Formula	Space group	Theory	Remark	Photon energy hν at the 1 per micron onset of direct absorption [eV]	Computed optical absorption onset relative to E_g [eV]	Photon energy hν at the 10 per micron onset of direct absorption [eV]	Linear absorption coefficient (direct transitions, 589 nm) [per μm]	Ideal solar conversion efficiency of a 0.5 micron thick PV cell without phonon-assisted absorption [%]
tetragonal lithium hydroxide	P4/nmm	r2SCAN+rVV10 shifted to the HSE06 gap	-	6.15	0.00	6.84	0.00	0.0
orthorhombic FrZnCrF6	Imma	r2SCAN+U shifted to the HSE06 gap	-	6.29	0.88	6.97	0.00	0.0
K3H5P4O14	C2/c	r2SCAN shifted to the HSE06 gap	-	8.06	0.70	9.25	0.00	0.0
orthorhombic barium hexafluorozirconate	Cmme	r2SCAN shifted to the HSE06 gap	-	8.90	0.18	9.17	0.00	0.0
monoclinic Tl2PdF4	C2/m	r2SCAN shifted to the HSE06 gap	-	3.64	0.28	4.04	0.00	0.7
monoclinic Al2TiI4Br4	C2/m	r2SCAN+U+rVV10 shifted to the HSE06 gap	-	4.07	1.13	4.25	0.00	0.6
rhombohedral ZnMnSeS	R3m	r2SCAN shifted to the HSE06 gap	-	3.07	0.11	3.62	0.00	4.0
NaAc4AuO8	Cmmm	r2SCAN shifted to the HSE06 gap	-	4.25	0.81	5.37	0.00	0.2
triclinic C18H10ClN3O3	P-1	r2SCAN+rVV10 shifted to the HSE06 gap	-	3.68	0.05	4.75	0.00	0.6
monoclinic Pb5SnBr12	C2/m	r2SCAN+rVV10 shifted to the HSE06 gap	-	3.47	0.59	4.19	0.00	2.3
orthorhombic BaPbGeO4	P212121	r2SCAN shifted to the HSE06 gap + SOC	-	4.44	0.03	4.57	0.00	0.0
rhombohedral CaMgSe2	R-3m	r2SCAN shifted to the HSE06 gap	-	3.72	0.36	4.27	0.00	0.5
monoclinic LiSAF	P21/c	r2SCAN shifted to the HSE06 gap	-	9.92	0.18	10.59	0.00	0.0
La2CdPdO6	P21/c	r2SCAN shifted to the HSE06 gap	-	3.25	0.30	3.59	0.00	2.8
monoclinic SrGa2TiO6	C2/c	r2SCAN shifted to the HSE06 gap	-	5.50	0.16	5.85	0.00	0.0
Rb6BrF5	C2/m	r2SCAN+rVV10 shifted to the HSE06 gap	-	6.40	0.09	7.78	0.00	0.0
orthorhombic SrZnNi2F8	Cmmm	r2SCAN+U shifted to the HSE06 gap	-	6.36	0.12	6.62	0.00	0.0
monoclinic C17H15NS	P21	r2SCAN+rVV10 shifted to the HSE06 gap	-	3.40	0.00	3.45	0.00	1.6
orthorhombic ordered Hf0.5Ti0.5O2	Cmmm	r2SCAN shifted to the HSE06 gap	-	4.35	0.60	4.73	0.00	0.0
tetragonal KNa2Mg2H7	I4/mmm	r2SCAN+rVV10 shifted to the HSE06 gap	-	4.93	0.55	5.71	0.00	0.0
monoclinic Tl2UCl6	C2/m	r2SCAN+U shifted to the HSE06 gap	-	4.67	1.48	5.16	0.00	0.4
NaCr2MoF8	C2/m	r2SCAN+U shifted to the HSE06 gap	-	3.51	0.09	5.68	0.00	1.2
rhombohedral Ba2CdB6O12	R-3	r2SCAN shifted to the HSE06 gap	-	7.06	0.81	7.88	0.00	0.0
Sm2Fe2O3Se2	I4/mmm	r2SCAN shifted to the HSE06 gap	4f levels left out	3.24	0.40	3.29	0.00	2.4